Calculations on Li3NbO3 (No. 31) with r2SCAN meta-GGA yield an enthalpy of formation of -2.3 eV/atom. Calculations on TlAgInBr5 (No. 15) with r²SCAN+rVV10 yield an enthalpy of formation of -0.8 eV/atom. With r2SCAN meta-GGA, we obtain for WMnB (C2/m) an enthalpy of formation of -0.2 eV/atom. Calculations on I-Cu2WS4 (I-42m) with r²SCAN+D4 yield an enthalpy of formation of -0.5 eV/atom. With vdW-DF-C09, we obtain for WPt4 (No. 87) (remark: doubtful: it includes the strain energy of another functional's geometry) an enthalpy of formation of -0.3 eV/atom. With WC, we obtain for YZrLi2 (Fm-3m) an enthalpy of formation of 0.3 eV/atom. Calculations on Ag2HgGeS2Se2 (No. 42) with HSE06 hybrid DFT (remark: doubtful: it includes the strain energy of another functional's geometry) yield an enthalpy of formation of -0.3 eV/atom. Calculations on Ta5WRu4 (No. 123) with r²SCAN+SOC yield an enthalpy of formation of -0.3 eV/atom. Calculations on CdGaON (No. 29) with r²SCAN+D4 yield an enthalpy of formation of -1.0 eV/atom. With r2SCAN meta-GGA, we obtain for Ti2MnB2 (No. 71) an enthalpy of formation of -0.7 eV/atom. With r²SCAN+rVV10, we obtain for ikunolite (Bi4S3) (No. 166) an enthalpy of formation of -0.3 eV/atom. With r2SCAN meta-GGA, we obtain for La5Co2Al3 (No. 63) an enthalpy of formation of -0.3 eV/atom. With r2SCAN meta-GGA, we obtain for Sc3Au2Zn (No. 123) an enthalpy of formation of -0.7 eV/atom. With HSE06 hybrid DFT, we obtain for NiAu2CuSn4 (No. 12) an enthalpy of formation of -0.2 eV/atom. Calculations on Ca3Au4Zn2Sn2 (No. 164) with r2SCAN meta-GGA yield an enthalpy of formation of -0.6 eV/atom. With r2SCAN meta-GGA, we obtain for ordered Mg0.2Cd0.8O (No. 166) an enthalpy of formation of -1.6 eV/atom.